Computed values

Q: What does r²SCAN give for marcasite-type FeP2 (Pnnm)?
A: The computed smallest direct band-gap energy E$_g$,dir is 0.90 eV.

Q: What does BEEF-vdW give for AlBiO$_2$S (P4mm)?
A: The lowest zone-center optical phonon frequency (negative if imaginary) is 122.5 1/cm.